| Formula | Symmetry | Method | Remark | Result |
|---|---|---|---|---|
| Ba2RuFeO6 | Fm-3m | r2SCAN | - | unit cell volume 518.7 Å³; number of formula units Z 4; volume per atom 12.97 Å³ |
| triclinic bismuth zinc iron telluride Bi2ZnFeTe5 | P-1 | r2SCAN+rVV10 | - | conventional cell volume 1144 Å³; number of formula units Z 4 |
| rhombohedral K5H4Cl | R-3m | vdW-DF3-opt2 | - | unit cell volume (hexagonal axes, Z = 3) 714.4 Å³ |
| orthorhombic magnesium cadmium mercury selenide MgCdHgSe3 | C2221 | PBEsol+D3(BJ) | doubtful: this method may have relaxed the cell to another structure than the given one | unit cell volume (Z = 4) 636.9 Å³ |
| MoSSe | P-3m1 | PET-OMAD-S+D3(BJ) (machine-learned potential) | - | volume of the unit cell 104.0 Å³; number of formula units Z 2 |
| orthorhombic TeS2 | Fdd2 | r2SCAN | - | unit cell volume 671.3 Å³; number of formula units Z 8 |
| orthorhombic strontium copper fluoride Sr2CuF6 | Cmce | PBEsol | - | unit-cell volume (36 atoms) 533.1 Å³ |
| Al2NP | Ima2 | MACE-MPA-0 (machine-learned potential) | - | volume of the conventional unit cell (32 atoms) 481.3 Å³; volume per atom 15.04 Å³ |
| chalcopyrite NaPN2 | I-42d | PET-OMat-S (machine-learned potential) | - | conventional cell volume (Z = 4) 176.2 Å³ |
| PbO | P212121 | MACE-MPA-0 (machine-learned potential) | - | unit cell volume (16 atoms) 335.7 Å³ |
| cubic thorium phosphide Th4P3 | Pm-3m | r2SCAN | - | unit cell volume (Z = 1) 194.6 Å³ |
| tetragonal Ti3RuPd2 intermetallic | P4/mmm | r2SCAN | - | unit cell volume 91.98 Å³; number of formula units Z 1 |
| tetragonal FeCu2S2Cl | I-4m2 | r2SCAN | - | unit cell volume (Z = 2) 222.6 Å³; volume per atom 18.55 Å³ |
| orthorhombic FeTmO3 | - | PBE0 | - | unit cell volume 218.2 Å³; number of formula units Z 4; volume per atom 10.91 Å³ |
| tetragonal Cu2AuAl intermetallic | P4/nmm | r2SCAN | - | unit-cell volume (8 atoms) 108.6 Å³; volume per atom 13.58 Å³ |
| trigonal Pt4VS6Se4 | P3m1 | rev-vdW-DF2 | - | unit cell volume (Z = 1) 287.2 Å³ |
| rhombohedral Ge3Sn3C4 | R3m | PBEsol | - | unit-cell volume (hexagonal axes) 484.1 Å³; number of formula units Z 3; volume per atom 16.14 Å³ |
| orthorhombic Al3InPAs3 | Pmm2 | PBEsol | - | volume of the conventional unit cell 187.7 Å³; number of formula units Z 1 |
| tetragonal MnAu7 intermetallic | I4/mmm | r2SCAN | - | volume of the conventional unit cell (16 atoms) 277.5 Å³ |
| HfAuZn4 | Cmmm | r2SCAN | - | unit cell volume 189.2 Å³; number of formula units Z 2 |
| triclinic CrCaBr5Cl | P1 | rVV10 | - | unit cell volume 226.0 Å³; number of formula units Z 1 |
| monoclinic scandium magnesium nitride Sc3MgN | Cm | r2SCAN | - | volume of the conventional unit cell (20 atoms) 380.8 Å³; volume per atom 19.04 Å³ |
| orthorhombic Y2TlPb3 intermetallic | Amm2 | r2SCAN | - | conventional cell volume (12 atoms) 338.4 Å³; volume per atom 28.20 Å³ |
| Sc6HfTa2C6N3 | P-31m | r2SCAN | - | unit cell volume (18 atoms) 212.6 Å³; volume per atom 11.81 Å³ |